First-principles data

formula; space group; case; method; result
CoZr6Cl15; Im-3m, no. 229; T/K = 600; r2SCAN; "CV 1.65 MJ/(m³ K); cubic force at classical thermal amplitudes (% of harmonic) 26"
zabuyelite (Li2CO3); C2/c; at 300 K; r2SCAN; CV 2.63 MJ/(m³ K)
cesium metavanadate; Pbcm, no. 57; T/K = 300; r2SCAN; CV 1.65 MJ/(m³ K)